Simulation summary

According to r2SCAN+rVV10, Nb2NiSe2S4 (C2/m) (at 600 K) has a median group speed of heat-carrying modes in the direction of best heat conduction of 2.8 km/s and a median heat-carrier lifetime in the most thermally conductive direction of 9.3 ps. At the r2SCAN level, Ba<sub>12</sub>Cl<sub>5</sub>F<sub>19</sub> (P-62m) (remark: without LO-TO splitting) shows a maximum zone-center phonon frequency (no LO-TO splitting) of 337 cm⁻¹. According to r2SCAN, SnPO4 (P21/c) has an elastic stiffness C44 of 57.2 GPa, an elastic stiffness C55 of 42.1 GPa, an elastic stiffness C66 of 49.9 GPa, an elastic stiffness C15 of 15.3 GPa, an elastic stiffness C25 of 17.5 GPa and an elastic stiffness C35 of 23.4 GPa. According to r2SCAN+rVV10, monoclinic Br₅PuSn (#11) has a CB effective mass m<sub>n</sub>* within the layers of 9.5 m_0, a m*<sub>DOS</sub> (electrons) of 9.1 m_0, an effective conduction band density of states (300 K) of 6.9e+20 cm⁻³, an energy of the next same-spin conduction band above the lowest conduction band of 0.00 eV, a separation between E<sub>c</sub>↑ and E<sub>c</sub>↓ of 1.39 eV and a hole eff. mass of 22 m_0. According to r2SCAN, GaNi<sub>2</sub>SeS<sub>2</sub> (P1) (T = 600 K) has a median free path of the heat carriers of 14 nm, a median v<sub>g</sub> of heat-carrying phonons of 2.5 km/s and a median τ<sub>ph</sub> (heat carriers) of 5.6 ps. According to HSE06, Sr3Ga2SbO9 (P-3m1) has a calculated E<sub>g</sub> of 0.0 eV. According to HSE06+SOC, Ag2CdSiSe4 (I-42m) has a thermoelectric power of the undoped crystal at 900 K with density-of-states scattering of -749 μV K⁻¹. According to r2SCAN, YZnSi (P-6m2) has a dip position in the reflection spectrum of 420 nm and a dip reflectivity R<sub>dip</sub> of 38 %. According to r2SCAN+rVV10, non-crystalline 48.4Ta<sub>2</sub>O<sub>5</sub>·41.3TiO<sub>2</sub>·10.3La<sub>2</sub>O<sub>3</sub> (remark: a learned potential made the glass) has a mass density of 6.67 g/cc. At the r2SCAN level, Zn<sub>2</sub>Sr (P6<sub>3</sub>/mmc) shows a modulus of elasticity in shear of 22.9 GPa, a Young's modulus of 57.9 GPa, a Poisson's ratio of 0.26, a ρ of 5.44 g/cc, a bulk modulus B of 40.0 GPa and a universal anisotropy factor A<sub>U</sub> of 0.30. At the r2SCAN shifted to the HSE06 gap+SOC level, PbZnS<sub>2</sub>O<sub>8</sub> (R-3) shows an energy at which direct absorption first reaches 1 per micrometre of 5.52 eV, a calculated blueshift of the absorption onset from the bandgap of 0.18 eV, an energy at which direct absorption first reaches 10 per micrometre of 5.62 eV, a 589 nm absorption coefficient due to k-conserving transitions of 0.00 per μm and a limiting efficiency of a 0.5-micrometre-thick solar cell based on the direct absorption spectrum of 0.0 %. At the r2SCAN level, Fe4Co3Ga (P4/mbm) shows a ρ of 8.41 g/cc, an E<sub>compound</sub> − E<sub>competing</sub> phases of 43 meV/atom, an energy of cohesion of 4.63 eV atom⁻¹ and a total density of states (TDOS) at E<sub>F</sub> of 0.47 per eV per atom.